Computed values

When cubic NbIrSn (space group F4̄3m) is calculated with r2SCAN, the total magnetic moment is 0.00 μB per formula unit.

When tetragonal Sr₂MnO₃Cl (space group P4/nmm) is calculated with PBE+U (remark: the magnetic order is undecided), the total magnetic moment is 4.00 μB per formula unit.